Simulation summary

Within r2SCAN+rVV10, a film of Pt(111) on Bi2O3(010) (bismite structure) is found to have a spacing of 2.16 Å.
Within r2SCAN+rVV10, Hf(0001) on Hf-ended SrHfO3(010) (orthorhombic perovskite structure) is found to have a spacing of 1.45 Å.
Within r2SCAN+rVV10, a film of Pb(001) on SnO2-terminated BaSnO3(001) (cubic perovskite structure) is found to have a spacing of 2.25 Å.
Pb(111) on La2SiO5(100) (X1 oxyorthosilicate structure) was studied in r2SCAN+rVV10, where its spacing equals 2.91 Å.
Within r2SCAN+rVV10, a film of TiAl(101) on Ca-terminated CaZrO3(010) (orthorhombic perovskite structure) is found to have a spacing of 2.27 Å.
Within r2SCAN+rVV10, a film of Cu(111) on SiC(10−10) (4H structure) is found to have a spacing of 1.56 Å.
a film of Co(0001) on La-terminated La2SiO5(010) (X1 oxyorthosilicate structure) was studied in r2SCAN+rVV10, where its spacing equals 1.61 Å.
Within r2SCAN+rVV10, a film of Ni(001) on LiTaO3(11−20) (lithium niobate structure) is found to have a spacing of 1.57 Å.